[r²SCAN] Sr3GeO5 in I4cm: number of electrons in occupied 4s states per Ge atom = 0.5, VBM-referenced center of mass of the occupied Ge 4s partial DOS = -7.41 eV, number of electrons in occupied 4p states per Ge atom = 1.0, VBM-referenced center of mass of the occupied Ge 4p partial DOS = -4.69 eV, number of electrons in occupied 2p states per O atom = 5.2, VBM-referenced center of mass of the occupied O 2p partial DOS = -2.56 eV
[r²SCAN] GaCr3V4 in P4/mmm: elastic constant C11 = 195 GPa, elastic constant C12 = 57.7 GPa, elastic constant C13 = 44.0 GPa, elastic constant C33 = 201 GPa, elastic constant C44 = 66.1 GPa, elastic constant C66 = 79.1 GPa
[r2SCAN+D3(BJ)] AlGa5Te6 in Cm: compression modulus = 25 GPa
[DD-RSH-CAM] thortveitite (Sc2Si2O7), Mg(Sc) defect (remark: further charges may be stable): (0/−1) charge transition level above the VBM = 2.30 eV, (0/−1) charge transition level below the CBM = 6.41 eV
[HISS] ZnLiCl3, neutral V(Cl) defect (4-fold site) in a sheet, 40-atom simulation cell: computed largest eigenvalue gap in the neighborhood of the Fermi level = 3.559 eV, computed HOMO-LUMO gap = 2.212 eV, total spin magnetic moment of the cell = 1 Bohr magnetons, highest spin moment of any atom = 0.232 Bohr magnetons
[r²SCAN] Mg6Pt2Sn in Immm: L* (CIELAB colour) = 89, a* value = -1, b* value = 6, C* = 7
[r²SCAN] CuIrNi in P4/nmm: magnetic moment = 0.0 μB per atom
[r2SCAN+rVV10 with HSE06 band edges] C8H13CdCl2N5O4 in P-1, F(O) defect, 2i, frac. coords. 0.22 0.92 0.41, atomic μ fixed by the host's decomposition phases (remark: further charges may be stable): defect formation enthalpy with the Fermi energy at midgap = 2.03 eV
[r²SCAN] Al2InAs3 in Cm, Imm2-type ordering: average volume per atom = 25 Å^3/atom
[r²SCAN] Ti2GeSi in Pmma: ΔEf = -0.4 eV per atom
[PBEsol+DMFT at 600 K with J = 0.38 eV and a fixed double counting, paramagnetic] phi-Al10Mn3, j: 0.38, double counting: fixed, bands: pbesol, kelvin: 600: Eg (DMFT, paramagnetic) = 0.0 eV, mass enhancement m*/m from DFT+DMFT = 1.43, DMFT electronic specific heat coefficient per formula unit = 45.3 mJ/(mol K²), largest long-time local moment (z component, paramagnetic DMFT) = 0.47 Bohr magnetons, largest unscreened (instantaneous) local moment along one axis within DMFT = 1.79 Bohr magnetons
[N12] NaB2NbO6 in R-3 (remark: doubtful): electron effective mass = 1.38 m_0